rhenium hexachloride (ReCl6) (space group R-3)
functional: HSE06
theoretical minimum direct band gap: 0.72 eV